{"compound": "eta2-CuAl", "space_group": "C2/m", "system": "Ti at infinite dilution", "method": "DFT-r2SCAN", "remark": "it replaces Al; with a chemical potential of -0.26 eV for the replaced atom", "solution energy E_sol (elemental solute reference) [eV]": 0.39}
{"compound": "CaMg2Au", "space_group": "Cmcm", "system": "Cu at infinite dilution", "method": "DFT-r2SCAN", "remark": "it replaces Au; with a chemical potential of -1.71 eV for the replaced atom", "solution energy E_sol (elemental solute reference) [eV]": -0.04}
{"compound": "FeAl6", "space_group": "Cmcm", "system": "Sb at infinite dilution", "method": "DFT-r2SCAN", "remark": "it replaces Al; with a chemical potential of 0.0 eV for the replaced atom", "solution energy E_sol (elemental solute reference) [eV]": 1.69}
{"compound": "D8m pentatungsten trisilicide", "system": "Co at infinite dilution", "method": "DFT-r2SCAN", "remark": "it replaces Si; with a chemical potential of -0.47 eV for the replaced atom", "solution energy E_sol (elemental solute reference) [eV]": -0.55}
{"compound": "Ta (tantalum)", "space_group": "Im-3m", "system": "Ti at infinite dilution", "method": "DFT-r2SCAN", "remark": "it replaces Ta", "solution energy E_sol (elemental solute reference) [eV]": 0.23, "ΔH_sol at saturation [eV]": 0.23, "relaxation volume ΔV_rel [Å³ per solute atom]": -1.0, "vacancy–solute binding energy at the most strongly binding neighbor site [eV]": 0.22}
{"compound": "HfMn6Ge6", "space_group": "P6/mmm", "system": "Zn at infinite dilution", "method": "DFT-r2SCAN", "remark": "it replaces Ge; with a chemical potential of 0.0 eV for the replaced atom", "solution energy E_sol (elemental solute reference) [eV]": 0.49}
{"compound": "Ti6C2O", "space_group": "P4_2/mnm", "system": "Cu at infinite dilution", "method": "DFT-r2SCAN", "remark": "it replaces Ti; with a chemical potential of -0.11 eV for the replaced atom", "solution energy E_sol (elemental solute reference) [eV]": 2.42}
{"compound": "Al", "space_group": "Fm-3m", "system": "dilute Ga solute", "method": "DFT-r2SCAN", "remark": "it replaces Al", "solution energy E_sol (elemental solute reference) [eV]": 0.21, "ΔH_sol at saturation [eV]": 0.21, "relaxation volume ΔV_rel [Å³ per solute atom]": 0.8, "vacancy–solute binding energy at the most strongly binding neighbor site [eV]": 0.11}
{"compound": "Ti2AlC MAX phase", "space_group": "P6_3/mmc", "system": "In at infinite dilution", "method": "DFT-r2SCAN", "remark": "it replaces Al; with a chemical potential of -0.83 eV for the replaced atom", "solution energy E_sol (elemental solute reference) [eV]": -0.77}
{"compound": "tetragonal perovskite SRO", "space_group": "I4/mcm", "system": "Rh at infinite dilution", "method": "DFT-r2SCAN", "remark": "it replaces Ru; with a chemical potential of -1.12 eV for the replaced atom", "solution energy E_sol (elemental solute reference) [eV]": -0.33}
{"compound": "α-MoSi2", "space_group": "I4/mmm", "system": "dilute Mn solute", "method": "DFT-r2SCAN", "remark": "it replaces Mo; with a chemical potential of -1.41 eV for the replaced atom", "solution energy E_sol (elemental solute reference) [eV]": -0.07}
{"compound": "YNi12B6", "space_group": "R-3m", "system": "Cu at infinite dilution", "method": "DFT-r2SCAN", "remark": "it replaces Ni; with a chemical potential of -0.29 eV for the replaced atom", "solution energy E_sol (elemental solute reference) [eV]": 0.24}
{"compound": "Zr3RuO", "space_group": "Cmcm", "system": "Rh at infinite dilution", "method": "DFT-r2SCAN", "remark": "it replaces Ru; with a chemical potential of -1.31 eV for the replaced atom", "solution energy E_sol (elemental solute reference) [eV]": -1.86}
{"compound": "orthorhombic TiNiSi", "space_group": "Pnma", "system": "dilute P solute", "method": "DFT-r2SCAN", "remark": "it replaces Si; with a chemical potential of -1.8 eV for the replaced atom", "solution energy E_sol (elemental solute reference) [eV]": -2.69}
{"compound": "TiW", "space_group": "Fd-3m", "system": "Y at infinite dilution", "method": "DFT-r2SCAN", "remark": "it replaces W; with a chemical potential of -0.11 eV for the replaced atom", "solution energy E_sol (elemental solute reference) [eV]": 2.14}
{"compound": "Sc8C4N", "space_group": "R-3m", "system": "Cu at infinite dilution", "method": "DFT-r2SCAN", "remark": "it replaces C; with a chemical potential of -1.01 eV for the replaced atom", "solution energy E_sol (elemental solute reference) [eV]": 0.30}
{"compound": "Pd16S7", "space_group": "I-43m", "system": "dilute Te solute", "method": "DFT-r2SCAN", "remark": "it replaces S; with a chemical potential of -0.89 eV for the replaced atom", "solution energy E_sol (elemental solute reference) [eV]": -0.42}
{"compound": "LuNi4B", "space_group": "P6/mmm", "system": "Si at infinite dilution", "method": "DFT-r2SCAN", "remark": "it replaces Ni; with a chemical potential of -0.3 eV for the replaced atom", "solution energy E_sol (elemental solute reference) [eV]": -1.48}
{"compound": "L12 Mn3Ge", "space_group": "Pm-3m", "system": "dilute Mo solute", "method": "DFT-r2SCAN", "remark": "it replaces Mn; with a chemical potential of -0.05 eV for the replaced atom", "solution energy E_sol (elemental solute reference) [eV]": 0.37}
{"compound": "BaNb7O9", "space_group": "P4/mmm", "system": "dilute Co solute", "method": "DFT-r2SCAN", "remark": "it replaces Nb; with a chemical potential of -0.13 eV for the replaced atom", "solution energy E_sol (elemental solute reference) [eV]": 1.74}
{"compound": "Ni3Sn4", "space_group": "C2/m", "system": "dilute Zn solute", "method": "DFT-r2SCAN", "remark": "it replaces Ni; with a chemical potential of -0.42 eV for the replaced atom", "solution energy E_sol (elemental solute reference) [eV]": 0.29}
{"compound": "diyttrium carbide electride", "space_group": "R-3m", "system": "dilute O_{C}", "method": "r2SCAN+rVV10", "remark": "with a chemical potential of -1.28 eV for the replaced atom", "solution energy E_sol (elemental solute reference) [eV]": -6.39}